Formula & Symmetry & Theory & Volume of the unit cell (8 atoms) [Å³] \\
\hline
monoclinic Co2 Ge4 Pd1 Pt1 & Pm & PET-OMat-S (machine-learned potential) & 120.5 \\